Calculated properties

Formula  Symmetry  Functional  Atomic volume [Å³ per atom]
rhombohedral Zn3BeS4  R3m, No. 160  HSE06  18.6
tetragonal magnesium carbodiimide  I-4m2, No. 119  r²SCAN-L  13.8